Compound & Method & Remark & Result \\
\hline
largely disordered La deposited on amorphous HfO$_{2}$ & r²SCAN with HSE06 band edges & a learned potential made the glass; doubtful & hole barrier height 4.545 eV \\
Ni$_{3}$Mn deposited on amorphous Al$_{2}$O$_{3}$ & r²SCAN with HSE06 band edges & a learned potential made the glass; doubtful & hole barrier height 3.939 eV \\
Au$_{3}$Mo deposited on amorphous HfO$_{2}$ & r²SCAN with HSE06 band edges & a learned potential made the glass; doubtful & hole barrier height 3.313 eV \\
Zn$_{3}$Bi deposited on amorphous ZrO$_{2}$ & r²SCAN with HSE06 band edges & a learned potential made the glass; doubtful & hole barrier height 3.997 eV \\
Ta$_{3}$Lu deposited on amorphous HfO$_{2}$ & r²SCAN with HSE06 band edges & a learned potential made the glass; doubtful & hole barrier height 4.441 eV \\
hexagonal Ti(10$\bar{1}$0)/cubic InSb(110) & r²SCAN+rVV10 with HSE06 band edges & this method failed a lab check: a barrier's change between two metals on one substrate & hole barrier height 0.45 eV \\
largely disordered LaPt deposited on amorphous ZrO$_{2}$, with 4.5 interfacial O atoms per nm² & r²SCAN with HSE06 band edges & a learned potential made the glass; doubtful & hole barrier height 4.226 eV \\
interface between amorphous Ga$_{0.8}$Hf$_{0.2}$O$_{1.6}$ and 4H-SiC & r²SCAN with hybrid band edges & a learned potential made the glass & hole barrier from 4H-SiC into Ga$_{0.8}$Hf$_{0.2}$O$_{1.6}$ 2.376 eV \\
Co$_{3}$Mn deposited on amorphous HfO$_{2}$ & r²SCAN with HSE06 band edges & a learned potential made the glass; doubtful & hole barrier height 3.597 eV \\
PtZn deposited on amorphous HfO$_{2}$ & r²SCAN with HSE06 band edges & a learned potential made the glass; doubtful & hole barrier height 3.604 eV \\
Ga on amorphous HfO2 & r²SCAN with HSE06 band edges & a learned potential made the glass; doubtful & hole barrier height 3.977 eV \\
crystalline Au$_{3}$Pd deposited on amorphous HfO$_{2}$, with 7 interfacial O atoms per nm² & r²SCAN with HSE06 band edges & a learned potential made the glass; doubtful & hole barrier height 1.216 eV \\